At the r2SCAN level, VW (space group Pm-3m) shows a bulk modulus B of 259 GPa.
At the r2SCAN level, Sc3Zn2Al2 intermetallic (space group C2/m) shows an Im ε_inter at ħω = 3 eV of 14 and an Im ε_inter at ħω = 5 eV of 8.0.
At the r2SCAN level, scandium nickel silicide (Sc2Ni2Si3) (space group Cmcm) shows an Im ε_inter at ħω = 0.5 eV of 36, an Im ε_inter at ħω = 0.75 eV of 27, an Im ε_inter at ħω = 1 eV of 25, an Im ε_inter at ħω = 1.25 eV of 25, an Im ε_inter at ħω = 1.5 eV of 26 and an Im ε_inter at ħω = 2 eV of 23.
At the r2SCAN level, yttrium gold oxide (YAuO3) (space group P21/m) shows an average Bader volume per Y atom of 12.0 Å3, an average Bader volume per Au atom of 16.9 Å3 and an average Bader volume per O atom of 11.7 Å3.